Calculations on Ca2HgO3 in R-3m with PBEsol yield a volume per atom of 15.6 Å³ per atom.

Calculations on Cs2GeI4 in I4/mmm with r2SCAN+rVV10 shifted to the HSE06 gap yield a calculated absorption onset energy minus bandgap of 0.00 eV, a threshold energy for direct absorption of 10 per micrometer of 1.79 eV, an absorption coefficient at 589 nm from direct transitions of 14 per μm and an ideal solar conversion efficiency of a 0.5 micron thick PV cell without phonon-assisted absorption of 33.5 %.

Calculations on Ca2Pt3CuAs4 in P-4m2 with r2SCAN yield an ε_1 at 633 nm of -4.8 and an imaginary part of the dielectric function at 633 nm of 8.5.

Calculations on a random substitutional alloy of RuAl0.233Ga0.767 in Pm-3m with r2SCAN yield an alloy mixing energy E_mix of -4.3 meV/atom, a regular-solution interaction parameter of -0.048 eV per shared site, a density of 9.95 g/cm³ and a (V − V_Vegard)/V_Vegard of 0.0 %.

Calculations on TaGaAl2 in I4/mmm with r2SCAN yield a heat of formation of -0.35 eV atom⁻¹.

Calculations on SrLaAgSe2S in Cmcm with r2SCAN+rVV10 shifted to the HSE06 gap yield a long-wavelength index of refraction of 2.53, a clamped-ion dielectric permittivity ε(∞) of 6.42, an index of refraction at 589 nm of 2.73, a birefringence Δn at long wavelengths of 0.051, a double refraction for 589 nm light of 0.062 and a threshold energy for direct absorption of 1 per micrometer of 2.84 eV.

With r2SCAN shifted to the HSE06 gap+SOC, we obtain for NaPb2GaBr6 in R3 a refractive index for 589 nm light polarised normal to the c axis of 2.36 and a c-axis refractive index at 589 nm of 2.34.

Calculations on the (110) surface of high-pressure orthorhombic iron tetraphosphide (d_slab = 8.9 Å) with HSE06 yield a calculated band gap of 1.84 eV. Experiment gives bulk FeP4 (monoclinic, P21/c) a band gap of 0.32 eV (300 K, thermal gap, twice the resistivity activation energy, resistivity vs temperature).

Calculations on Nd_La in LaAg3P2S8 in C2/c (growth conditions giving the lowest defect formation energy) with r2SCAN with HSE06 band edges yield a formation energy E_f of the defect with charge 0 for a Fermi level at the top of the valence band of -0.06 eV.

With r2SCAN+rVV10, we obtain for rock-salt MgO(100)/TiO2(100) [P42/mnm] an interface separation energy of 0.927 J m-2, a closest atomic contact across the interface of 1.98 Å and an interfacial dipole of -2.56 eV.

Calculations on RbNaNiAs2 in Cmcm with r2SCAN+SOC yield an electronic band gap at the r2SCAN+SOC level of 0.40 eV.

With SG4, we obtain for the (100) surface of PdPb2 in I4/mcm (d_slab = 17.2 Å) an electronic DOS in a window of about ±0.2 eV centered on the Fermi energy of 0.537 states/eV per atom.